{"compound": "3R-NbSe2", "space_group": "R3m", "method": "r²SCAN+D3", "unit cell volume (hexagonal axes) [Å³]": 200.5, "number of formula units Z": 3}
{"compound": "HfZr2W3N6", "space_group": "P3", "method": "r2SCAN", "unit cell volume (12 atoms) [Å³]": 140.0, "volume per atom [Å³]": 11.66}
{"compound": "Mg2CuInS4", "space_group": "I-42m", "method": "PBEsol", "cell volume V [Å³]": 345.9, "number of formula units Z": 2}
{"compound": "wurtzite InN", "space_group": "P63mc", "method": "PBEsol", "cell volume V [Å³]": 62.00, "number of atoms in the cell": 4}